Calculated properties

r2SCAN+rVV10 gives La₆RuSb₂ in P-62m, No. 189 a number of electrons in occupied 5d states per La atom of 2.2, an EF-referenced center of mass of the occupied La 5d partial DOS of -1.65 eV, a number of electrons in occupied 4f states per La atom of 0.2, an EF-referenced center of mass of the occupied La 4f partial DOS of -1.36 eV, a number of electrons in occupied 4d states per Ru atom of 7.4 and an EF-referenced center of mass of the occupied Ru 4d partial DOS of -1.97 eV. r2SCAN+rVV10 predicts that BiLa₃ in Pm-3m, No. 221 has a number of electrons in occupied 5d states per La atom of 2.3, an EF-referenced center of mass of the occupied La 5d partial DOS of -1.28 eV, a number of electrons in occupied 4f states per La atom of 0.1, an EF-referenced center of mass of the occupied La 4f partial DOS of -0.97 eV, a number of electrons in occupied 6s states per Bi atom of 1.6 and an EF-referenced center of mass of the occupied Bi 6s partial DOS of -11.03 eV. r2SCAN+rVV10 predicts that GeInNaTe₄ in I-4, No. 82 has a number of electrons in occupied 5s states per Te atom of 1.8, an occupied Te 5s band centre relative to the VBM of -10.26 eV, a number of electrons in occupied 5p states per Te atom of 4.4 and an occupied Te 5p band centre relative to the VBM of -1.63 eV. r2SCAN gives La₄N₄OSr in I4/m, No. 87 a number of electrons in occupied 2p states per N atom of 4.1 and an occupied N 2p band centre relative to the VBM of -1.10 eV. r2SCAN+U gives CoF₆MgZn in P-31c, No. 163 a number of electrons in occupied 3d states per Zn atom of 10, an occupied Zn 3d band centre relative to the VBM of -3.97 eV, a number of electrons in occupied 3d states per Co atom of 7.1, an occupied Co 3d band centre relative to the VBM of -2.01 eV, a number of electrons in occupied 2p states per F atom of 5.8 and an occupied F 2p band centre relative to the VBM of -3.80 eV. r2SCAN+rVV10 predicts that Ce₂HgK₃S₆ in C2/m, No. 12 has a number of electrons in occupied 3p states per K atom of 6.0, an EF-referenced center of mass of the occupied K 3p partial DOS of -13.82 eV, a number of electrons in occupied 5d states per Ce atom of 2.0, a number of electrons in occupied 4f states per Ce atom of 1.1, an EF-referenced center of mass of the occupied Ce 4f partial DOS of -0.89 eV and a number of electrons in occupied 5d states per Hg atom of 9.9. r2SCAN+rVV10 gives MnPb₅S₆ in C2/m, No. 12 a number of electrons in occupied 6s states per Pb atom of 1.9, an occupied Pb 6s band centre relative to the VBM of -7.17 eV, a number of electrons in occupied 6p states per Pb atom of 1.5, a number of electrons in occupied 3d states per Mn atom of 5.3, an occupied Mn 3d band centre relative to the VBM of -2.81 eV and a number of electrons in occupied 3p states per S atom of 4.7. r2SCAN+U predicts that CaFeNbO₇Zr in C2/c, No. 15 has a number of electrons in occupied 2p states per O atom of 5.0 and an occupied O 2p band centre relative to the VBM of -2.71 eV. r2SCAN predicts that Al₆AuSi₄Tb₂ in R-3m, No. 166 has a number of electrons in occupied 5d states per Tb atom of 2.2, an EF-referenced center of mass of the occupied Tb 5d partial DOS of -3.04 eV, a number of electrons in occupied 5d states per Au atom of 9.5, an EF-referenced center of mass of the occupied Au 5d partial DOS of -6.89 eV, a number of electrons in occupied 3p states per Al atom of 2.0 and an EF-referenced center of mass of the occupied Al 3p partial DOS of -4.69 eV. r2SCAN+rVV10 gives C₁₁H₁₅ClN₄ in P2₁, No. 4 a number of electrons in occupied 3p states per Cl atom of 5.8 and an occupied Cl 3p band centre relative to the VBM of -0.13 eV. r2SCAN+rVV10 gives ordered AgTe₀.₅Se₀.₅ in P1, No. 1 a number of electrons in occupied 4p states per Se atom of 4.8 and an EF-referenced center of mass of the occupied Se 4p partial DOS of -2.80 eV. r2SCAN+rVV10 gives AgBr₅K₂Rb in Cmc2₁, No. 36 a number of electrons in occupied 4p states per Br atom of 5.6 and an occupied Br 4p band centre relative to the VBM of -1.63 eV. r2SCAN predicts that Ra2SrPaO6 in C2/m has a number of electrons in occupied 6d states per Pa atom of 1.8, an EF-referenced center of mass of the occupied Pa 6d partial DOS of -2.58 eV, a number of electrons in occupied 5f states per Pa atom of 1.6, an EF-referenced center of mass of the occupied Pa 5f partial DOS of -1.44 eV, a number of electrons in occupied 2p states per O atom of 4.9 and an EF-referenced center of mass of the occupied O 2p partial DOS of -1.55 eV. r2SCAN+U gives CrGa₂NiO₆ in C2/c, No. 15 a number of electrons in occupied 3d states per Cr atom of 3.9, an EF-referenced center of mass of the occupied Cr 3d partial DOS of -3.19 eV, a number of electrons in occupied 2p states per O atom of 5.0 and an EF-referenced center of mass of the occupied O 2p partial DOS of -3.44 eV. r2SCAN predicts that NaO₆TeV in P-31c, No. 163 has a number of electrons in occupied 2p states per O atom of 4.9 and an occupied O 2p band centre relative to the VBM of -1.97 eV. r2SCAN predicts that FeRh₆Ti in P4/mmm, No. 123 has a number of electrons in occupied 3d states per Ti atom of 2.7, an EF-referenced center of mass of the occupied Ti 3d partial DOS of -2.39 eV, a number of electrons in occupied 3d states per Fe atom of 6.4, an EF-referenced center of mass of the occupied Fe 3d partial DOS of -3.66 eV, a number of electrons in occupied 4d states per Rh atom of 8.2 and an EF-referenced center of mass of the occupied Rh 4d partial DOS of -2.84 eV.